Calculated properties

- CuBe₂Cl₆ (C2/c): HSE06 theoretical smallest valence-to-conduction band separation at the same k-point 2.93 eV
- Y₂Co₄Si₃P (P4mm), +2% uniaxial strain along [110], other dimensions held: PBEsol+DMFT largest long-lived d-shell local moment in the paramagnetic state 0.324 Bohr magnetons, largest instantaneous d-electron local moment 1.392 Bohr magnetons, quasiparticle mass enhancement 1.472
- PtIn₅ (I4/mcm): r²SCAN R at λ = 450 nm 73 %, R at λ = 550 nm 75 %, R at λ = 633 nm 75 %, R at λ = 650 nm 75 %
- ordered Mg₀.₅Zn₀.₅S₀.₇₅Te₀.₂₅ (R3m), on the lattice of Mg2Cd2S3Te: GGA-PBEsol (remark: doubtful: the gap is so narrow that the bands may be crossed or inverted) theoretical E_gap 0.1 eV
- C₁₄H₁₆S₄ (P-1): HSE06 theoretical E_gap 3.1 eV
- BaLa₂WO₇ (P2₁/c), at 300 K: r²SCAN median MFP of heat-carrying phonons 32 nm, median speed of heat-carrying phonons 2.4 km/s, median lifetime of heat-carrying phonons 12 ps
- (110)-oriented ordered Mg₀.₅Hg₀.₅Se surface (I-42d), 6.4 Å film: HSE06 surface electron affinity (EA) 3.8 eV
- Li₃DySb₂ (P-3m1), Sb vacancy (V_Sb): HSE06 (remark: further charges may be stable; 4f levels left out) donor level (0/+1) above Ev 0.12 eV, donor ionization energy (0/+1) 0.00 eV
- ordered Hf₀.₅Zr₀.₅S₁.₅Te₀.₅ (P2/m), Nb substituting for Hf (Nb_Hf) (4-fold site), 1 in 4: r2SCAN+D3(BJ) (remark: doubtful) total spin magnetic moment of the cell 0.250 Bohr magnetons, maximum local spin moment 0.224 Bohr magnetons
- zircon-type hafnium(IV) silicate, B-F pair (B_Si–F_O): PBE0 E_bind (> 0 is attractive) for B_Si⁰ + F_O⁺¹ ⇌ (B_Si-F_O)⁺¹ 0.91 eV, E_bind (> 0 is attractive) for B_Si⁻¹ + F_O⁺¹ ⇌ (B_Si-F_O)⁰ 1.71 eV
- LiTl2SbS4 (I-4): r2SCAN+rVV10 number of 3p electrons per sulfur atom in filled states 4.7, VBM-referenced center of mass of the occupied S 3p partial DOS -2.12 eV
- CrTi3S8 (R-3m): r2SCAN+rVV10 DOS(EF) 0.32 per eV per atom
- Ca₂BiO₂(AsO₄) (Cmc2₁), at 600 K: r²SCAN lattice thermal conductivity κL in the a direction 1.1 W m-1 K-1, phonon thermal conductivity along b 0.75 W m-1 K-1, phonon thermal conductivity parallel to c 1.6 W m-1 K-1
- BeMn₃Te₄ (P3m1), on the lattice of BeCd3Te4: SevenNet-0 (machine-learned potential) lowest optical phonon frequency at Γ (imaginary shown as negative) 33.57 cm-1
- SnO₂ (100) with a Pt (001) overlayer: r2SCAN+rVV10 with HSE06 band edges Ec − EF at the interface 0.06 eV
- Sr₂PtAuGa₁₂ (I4/mmm), on the lattice of Sr2PtAuAl12: HSE03 electronic density of states near the Fermi level (within about 0.4 eV) 0.261 states/eV per atom